First-principles data

At the GGA-PBEsol level, trigonal ordered Mg0.25Zn0.75O (#156) shows a unit cell volume of 189.8 Å³, a number of atoms in the cell of 16 and a volume per atom of 11.86 Å³.
According to r²SCAN, hexagonal RhAl2Si (#194) has a cell volume V of 117.8 Å³, a number of formula units Z of 2 and a volume per atom of 14.73 Å³.